When MoAu3 (space group Fm-3m) is calculated with MACE-MPA-0 (machine-learned potential) (remark: not the ground state; doubtful: the cell and its end members may not have kept one structure), the ΔH_mix from the Im-3m end members Mo and Au is 347.6 meV/atom.